formula; symmetry; system; theory; remark; result
Si4N2O5 glass; -; interstitial oxygen, mean over sites; HSE06; "this method missed its lab check in oxides; a learned potential made the glass; HSE06 spreads holes too much in silica"; "unrelaxed charge transition level from E_VBM, -1 → -2 in the -1 geometry 4.87 eV; unrelaxed charge transition level, energy below E_CBM, -1 → -2 in the -1 geometry 0.56 eV"
AuPd4Ba2Sb3; P-4m2; -; r²SCAN; -; E_form -0.81 eV per atom
CuLa8Si2; C2/m; -; r²SCAN; -; "La 5d PDOS at EF (states/eV/La atom) 0.96; La 4f PDOS at EF (states/eV/La atom) 0.12; Cu 3d PDOS at EF (states/eV/Cu atom) 0.12; Si 3p PDOS at EF (states/eV/Si atom) 0.20"
AlGa12Os4; C2/m; -; r²SCAN; -; theoretical VBM–CBM gap 0.00 eV